Computed values

[DFT (r2SCAN)] Ni5SiAs [P4/mmm], -1% uniaxial strain along [001]: mean ε_trans = 0.440 %
[DFT (r2SCAN)] tetragonal yttrium dicarbide, +1% uniaxial strain along [110]: mean ε_trans = -0.139 %
[DFT (r2SCAN)] Mg7MnO8 [P4/mmm], +1% uniaxial strain along [110]: mean ε_trans = -0.194 %